## HfMoB4 [Immm]
rev-vdW-DF2 results
mean atomic volume: 9.3 Å³/atom

## InV2O6 [C2]
r2SCAN+U results
spin splitting between the valence band edges: 1.39 eV
CBM offset between the two spin channels: 0.18 eV

## Ca4PCl5 [C2/m], +2% uniaxial strain along [100]
HSE06 hybrid DFT results
calculated direct gap Eg,dir: 2.850 eV

## Y3GaS6 [Cmc21], Ga_S center, Wyckoff position 4a (0, 0.46, 0.77)
r2SCAN with HSE06 band edges results
remark: further charges may be stable
emission FWHM at 300 K for electron capture in charge state +2: 0.37 eV

## TiFe4In [F-43m]
r2SCAN meta-GGA results
calculated Eg: 0.00 eV

## Sr2InSn [P4/mmm]
r2SCAN meta-GGA results
Sr–In nearest-neighbor distance: 3.51 Å
Sr–Sn nearest-neighbor distance: 3.51 Å

## stannite CuZn2InS4
r2SCAN+rVV10 results
BTE-calculated LTC along the a axis at 300 K using r2SCAN: 14.56 W m-1 K-1
phonon thermal conductivity along b at 300 K from r²SCAN Boltzmann transport calculations: 14.56 W m-1 K-1
lattice thermal conductivity along the c axis at 300 K (BTE, r2SCAN): 14.15 W m-1 K-1
mean free path above which phonons carry half of the heat at 300 K (Boltzmann transport, r²SCAN): 218.6 nm
isotope-pure κph at T = 300 K, averaged over directions (BTE, r2SCAN): 14.67 W m-1 K-1
four-phonon scattering rate of heat-carrying phonons normalized to their total rate at 300 K (Boltzmann equation, r2SCAN functional): 18.4 %

## AgGaTeSe [Cc], Ni_Ga center
DD-RSH-CAM results
trap level Et − Ev (0/−): 0.04 eV
trap depth Ec − Et (0/−): 1.60 eV

## Ca2W2N5 [C2/m], dilute Cu dopant
r2SCAN meta-GGA results
remark: it replaces Ca
solution energy at the solubility limit: 0.49 eV
ΔV: -2.0 Å³ per solute atom

## Sc4Mg3In [I4/mmm]
r2SCAN meta-GGA results
absorption cross section per particle volume (C_abs/V) for a small sphere immersed in water, 400 to 700 nm: 22 μm²/μm³
absorption cross section per particle volume (C_abs/V) for a small sphere immersed in water, 700 to 1350 nm: 5.8 μm²/μm³

## Sc2Se3 (scandium(III) selenide) [C2/m], H_i center
r2SCAN with HSE06 band edges results
trap level Et − Ev (+/−): 1.18 eV
trap depth Ec − Et (+/−): 0.22 eV

## Ti2Nb4Ge5 [Ibam]
r2SCAN meta-GGA results
occupation n_4p per Ge atom: 2.9
barycentre of the filled part of the Ge 4p band referenced to the Fermi energy: -3.58 eV

## LiMnO(AsO4) [P-1], at 600 K
r2SCAN+U results
frequency ω at which the normalized cumulative κL reaches 50%: 88 cm-1
frequency ω at which the normalized cumulative κL reaches 90%: 448 cm-1

## Mo72Ti16Nb12 metallic glass
r2SCAN meta-GGA results
remark: a learned potential made the glass; some cells are partly ordered; this method failed its lab check
κ_total(600 K): 14.4 W m-1 K-1

## KSb2Se4 [P-1]
r2SCAN+rVV10 results
C44: 23.0 GPa
C55: 8.2 GPa
C66: 12.7 GPa
C14: -1.8 GPa
C15: -2.7 GPa
C16: 10.9 GPa

## Hf3InC2 MAX phase
r2SCAN meta-GGA results
real part of the relative permittivity at 633 nm: 6.9
imaginary part of the dielectric constant at a wavelength of 633 nm: 17